Calculations on Gd(NO3)(OH)2 in P21 with r²SCAN+rVV10 yield a Curie Weiss temperature of -4.8 K.
Calculations on TbFeO3 in Pnma (at 300 K) with r²SCAN+U yield a frequency below which heat is carried (50%) of 62 cm-1 and a frequency below which heat is carried (90%) of 232 cm-1.
Calculations on K3CeY2Se6 in C2/m (temperature: 600 K) with r²SCAN+rVV10 yield a median free path (heat carriers) of 8.9 nm, a median speed (heat carriers) of 1.9 km/s and a median lifetime (heat carriers) of 5.1 ps.
With r²SCAN, we obtain for Nb4MoRu3 in Pmmm an energy of formation of -0.26 eV/atom.
Calculations on ScCu2Ag in Fm-3m with r²SCAN yield a bulk modulus of 113 GPa.
Calculations on Pt3Te8 in R-3 with r²SCAN+rVV10 yield a density of 9.66 g/cm³, an energy above competing phases of 84 meV/atom, a cohesive energy of 3.76 eV/atom and a states at Fermi level of 0.51 per eV per atom.
Calculations on conduction-band electrons in AgGa5Te8 in C2 with r²SCAN + SOC (remark: The undoped crystal's own electrons and holes change the coefficient by 10 μV/K or more up to 10¹⁹ per cm³ at 600 K and up to 10¹⁹ at 900 K, and the second set's often at heavier doping and lower temperature too. Those values hang on the gap, and on giving electrons and holes the same relaxation time. r2SCAN usually makes a gap too narrow. HSE06 gives these bands a gap of 0.56 eV) yield a Seebeck coefficient at 600 K (doping 1e+18 per cm³) of -185 μV/K, a Seebeck coefficient at 600 K (doping 1e+19 per cm³) of -212 μV/K and a Seebeck coefficient at 600 K (doping 1e+20 per cm³) of -101 μV/K.
With r²SCAN+rVV10, we obtain for CsK2P in P-3m1 a density of 2.69 g/cm³, an energy above competing phases of 1 meV/atom and a cohesive energy of 1.90 eV/atom.
With r²SCAN+rVV10, we obtain for AuTlSb in Pna21 a bulk modulus of 62 GPa.
Calculations on MgAl2TeS6 in C2/c with r²SCAN yield a bulk over shear modulus of 1.96, a longitudinal sound speed of 5.45 km/s, a transverse sound speed of 3.00 km/s, a mean sound speed of 3.35 km/s, a Debye temperature of 358 K and a minimum lattice thermal conductivity of 0.82 W/(m K).
With r²SCAN, we obtain for gallium orthotantalate in Cmmm (temperature: 300 K) a median speed (heat carriers along the best direction) of 3.4 km/s and a median lifetime (heat carriers along the best direction) of 4.8 ps.
With r²SCAN+rVV10, we obtain for K2HgPt(CN)6·2H2O in P2_1/c a nearest neighbours (O–H) of 0.97 Å, a nearest neighbours (C–N) of 1.16 Å, a nearest neighbours (Pt–C) of 1.97 Å, a nearest neighbours (Hg–C) of 2.03 Å and a nearest neighbours (K–O) of 2.70 Å.